## tetrataenite (NiFe)
DFT-r2SCAN results
net magnetic moment: 3.47 μB/formula unit

## TeCl4 [#33]
r2SCAN+rVV10 results
net magnetic moment: 0.00 μB/formula unit

## Hf4TiPo2 [#139]
r2SCAN+D4 results
remark: the magnetic order is undecided
net magnetic moment: 0.00 μB/formula unit

## Ir2HfSi [#62]
DFT-r2SCAN results
net magnetic moment: 0.00 μB/formula unit

## MnAu5 [#65]
r2SCAN+SOC results
remark: other calculations of this phase find no net moment
net magnetic moment: 4.56 μB/formula unit

## Hf2FeCoPt2Al2 [P-4m2]
DFT-r2SCAN results
net magnetic moment: 1.63 μB/formula unit

## NiP2 [#2]
DFT-r2SCAN results
net magnetic moment: 0.00 μB/formula unit

## CuFeSe2 [#111]
DFT-PBEsol results
net magnetic moment: 0.00 μB/formula unit

## BiBr3 [C2/m]
optB86b-vdW results
net magnetic moment: 0.00 μB/formula unit

## AgRh3Ni5 [#42]
DFT (LDA) results
remark: another spin order may be lower
net magnetic moment: 5.07 μB/formula unit

## La5InSe4 [#87]
r2SCAN+rVV10 results
net magnetic moment: 0.00 μB/formula unit

## Ti5Rh [#65]
DFT-r2SCAN results
net magnetic moment: 0.00 μB/formula unit

## CoPd [#166]
DFT-PBEsol results
net magnetic moment: 2.23 μB/formula unit

## MnSnF4 [#15]
r2SCAN+U results
net magnetic moment: 0.00 μB/formula unit

## Li4La3Ge4 [#71]
DFT-r2SCAN results
net magnetic moment: 0.00 μB/formula unit

## USb [#221]
DFT-HSE06 results
net magnetic moment: 3.05 μB/formula unit